Formula & Symmetry & Method & Result \\
\hline
YScAu$_{4}$ intermetallic & P4/mmm, no. 123 & PBEsol + SOC & plasma frequency ω$_{p}$ 4.3 eV; v$_{F}$,rms 0.62 ×10⁶ m/s; logarithmic average phonon frequency ω$_{log}$ 11 meV; Allen–Dynes root-mean-square phonon frequency ω$_{2}$ 15 meV; product λ⟨ω²⟩ of electron-phonon coupling strength and mean-square phonon energy 41 meV²; phonon energy at 50% of the integrated e-ph coupling strength λ 9.6 meV \\
hexagonal Mg$_{2}$Ni & - & r2SCAN meta-GGA & plasma frequency along the a axis 3.8 eV; plasma frequency ω$_{p}$ along c 4.8 eV \\
Sc$_{3}$Ir$_{2}$PdSn$_{3}$ intermetallic & P$\bar{6}$2m, no. 189 & PBEsol + SOC & plasma frequency ω$_{p}$ 2.1 eV; v$_{F}$,rms 0.41 ×10⁶ m/s; logarithmic average phonon frequency ω$_{log}$ 13 meV; Allen–Dynes root-mean-square phonon frequency ω$_{2}$ 18 meV; product λ⟨ω²⟩ of electron-phonon coupling strength and mean-square phonon energy 55 meV²; phonon energy at 50% of the integrated e-ph coupling strength λ 14 meV \\
Nb$_{3}$Au$_{2}$ intermetallic & I4/mmm, no. 139 & r2SCAN meta-GGA & plasma frequency ω$_{p}$ 4.3 eV; v$_{F}$,rms 0.43 ×10⁶ m/s; total density of states at E$_{F}$ (spin up + spin down) 0.66 per eV per atom; total e–ph coupling constant 0.49; transport EPC parameter 0.48; phonon energy at which the cumulative transport electron-phonon coupling reaches half its total 19 meV \\
Ca3Pd2 & R-3 & r2SCAN meta-GGA & plasma frequency along the a axis 2.5 eV; plasma frequency ω$_{p}$ along c 3.1 eV \\
B11 TiCu & - & r2SCAN meta-GGA & plasma frequency ω$_{p}$ 4.3 eV; v$_{F}$,rms 0.41 ×10⁶ m/s; total density of states at E$_{F}$ (spin up + spin down) 0.60 per eV per atom; total e–ph coupling constant 0.31; transport EPC parameter 0.32; phonon energy at which the cumulative transport electron-phonon coupling reaches half its total 22 meV \\